DFT results

Compound & Space group & Case & Method & Remark & Result \\
\hline
CoPtNi$_6$Si$_8$ & Pm, monoclinic & -1% biaxial strain in the (001) plane & DFT (PBEsol) & - & density of states within about 0.4 eV of the Fermi energy 0.271 states/eV per atom; energy difference ΔE with respect to the unstrained lattice 2.202 meV atom⁻¹; mean in-plane stress σ$_∥$ (positive = tensile) -2.485 GPa \\
La$_3$WO$_6$(BO$_3$) & P6$_3$, hexagonal & (11-20) face, La-terminated, with La and 2 O beneath, from the bulk band edges & hybrid DFT (HSE06) & - & surface ionization potential 5.94 eV \\
BaNiSi & P4/nmm, tetragonal & - & BEEF-vdW & - & density of states within about 0.4 eV of the Fermi energy 0.770 states/eV per atom \\
In$_2$Ti$_3$Cl$_8$ & R3m, rhombohedral & - & r2SCAN+rVV10, with faces that a learned potential relaxed and DFT didn't & - & nanoparticle formation energy ΔE$_f$ at a size of 5 nm, using slab models relaxed only with a machine-learned interatomic potential -1.503 eV per atom \\
3R-NbS$_2$ & - & - & r2SCAN+rVV10 & - & % change in a per 1% change in cell volume 0.12; percentage lattice strain Δc/c at 1% volume dilatation 0.76 \\
Na$_5$Ti$_2$F$_{13}$ & C2/m, monoclinic & - & DFT (r2SCAN) & - & computed lowest direct bandgap 4.59 eV \\
Bi$_2$OS$_2$ & Ibam, orthorhombic & - & DFT (PBEsol) & - & volume per atom 21.2 Å³ per atom \\
Rb$_3$ScTa$_2$O$_8$ & P-3m1, trigonal & - & DFT (r2SCAN) & - & m$_e$* 1.30 mₑ \\
Ba$_3$Y$_4$O$_9$ & R32, rhombohedral & - & r2SCAN0 & without LO-TO splitting & maximum zone-center phonon frequency (no LO-TO splitting) 683 cm-1 \\
Ti$_4$CrGa$_3$ & I4/mmm, tetragonal & - & DFT (r2SCAN) & - & volume per atom 15.0 Å³ per atom \\
Sc$_3$CrGa$_3$Ge$_2$ & P-62m, hexagonal & - & DFT (r2SCAN) & - & DOS at the Fermi level 0.29 per eV per atom \\
YTi$_{0.25}$Cr$_{0.75}$O$_3$ & Pnma, orthorhombic & randomly substituted solid solution & r2SCAN+U & - & ΔE$_{mix}$ 3.6 meV atom⁻¹; alloy interaction parameter 0.095 eV per shared site; net spin magnetization 0.00 μB per atom; density ρ 5.61 g/cm³; excess volume over the linear Vegard interpolation between end members 0.0 % \\
MgHf2O5 & Cmcm & (100) surface & DFT (r2SCAN) & - & surface formation energy 1.13 J/m² \\
Ba$_7$RhAu$_3$ & Cm, monoclinic & - & DFT (r2SCAN) & - & electron occupation of the 5p subshell per barium atom 6.0; centroid of the occupied Ba 5p PDOS (E$_F$ = 0) -14.39 eV; electron occupation of the 4d subshell per rhodium atom 9.1; centroid of the occupied Rh 4d PDOS (E$_F$ = 0) -1.91 eV; electron occupation of the 5d subshell per gold atom 9.9; centroid of the occupied Au 5d PDOS (E$_F$ = 0) -4.60 eV \\
MgPd$_4$Pt$_4$ & I4/mmm, tetragonal & - & DFT (r2SCAN) & - & (ρλ)_max (worst transport axis) 8.40 ×10⁻¹⁶ Ω m² \\
PdTe$_5$(100) surface & P2/m, monoclinic & 20.3 Å film & r2SCAN-L & - & vacuum work function 4.85 eV \\
CaScMo$_2$O$_8$ & I-4, tetragonal & - & r2SCAN+U & - & electron occupation of the 3d subshell per scandium atom 1.1; scandium 3d band centre (filled states only, valence band top at zero) -4.66 eV; electron occupation of the 4d subshell per molybdenum atom 3.4; molybdenum 4d band centre (filled states only, valence band top at zero) -5.73 eV; electron occupation of the 2p subshell per oxygen atom 4.9; oxygen 2p band centre (filled states only, valence band top at zero) -4.28 eV \\
KIrSe2 & R-3m & - & DFT-LDA & - & volume per atom 21.7 Å³ per atom \\
AgCo(SeO$_4$)$_2$ & C2/m, monoclinic & - & r2SCAN+U & - & total magnetic moment per atom 0.00 μB per atom \\
Sm$_3$MgAlS$_7$ & P6$_3$, hexagonal & - & DFT (r2SCAN) & 4f levels left out & energy above the ground-state hull 2 meV atom⁻¹; density ρ 4.63 g/cm³ \\
Pr$_3$WO$_6$(BO$_3$) & P6$_3$, hexagonal & (10-10) face, terminated by 2 O, with O beneath, from the bulk band edges & DFT (r2SCAN) & 4f levels left out & surface ionization potential 7.53 eV \\
wolframite-type MnMoO$_4$ & - & - & HSE06, on the structure from r2SCAN+U & - & optical dielectric constant 5.56 \\
monoclinic HfO2 & P21/c & Ba on Hf's site next to Si on Hf's site & DFT (r2SCAN) & - & binding energy E$_b$ for (Ba$_{Hf}$–Si$_{Hf}$) (q = -2) formed from Ba$_{Hf}$ (q = -2) + Si$_{Hf}$ (q = 0) (> 0 is attractive) 1.44 eV \\
Zr$_4$RhBi$_2$ & I4/mcm, tetragonal & - & DFT (r2SCAN) & - & electron occupation of the 4d subshell per zirconium atom 3.0; centroid of the occupied Zr 4d PDOS (E$_F$ = 0) -1.83 eV; electron occupation of the 4d subshell per rhodium atom 8.1; centroid of the occupied Rh 4d PDOS (E$_F$ = 0) -3.32 eV; electron occupation of the 6s subshell per bismuth atom 1.7; centroid of the occupied Bi 6s PDOS (E$_F$ = 0) -11.20 eV \\